Y₅NiRh₄ (space group #123) / DFT (r2SCAN) / plasma energy: 4.07 eV / rms Fermi velocity ⟨v_F²⟩^(1/2): 5.12 ×10⁵ m/s / resistivity–mean free path product (ρλ): 17.0 ×10⁻¹⁶ Ω m² / smallest principal plasma frequency: 3.45 eV / Drude plasma energy (maximum over directions): 5.09 eV / resistivity–mean free path product along the best axis: 12.7 ×10⁻¹⁶ Ω m²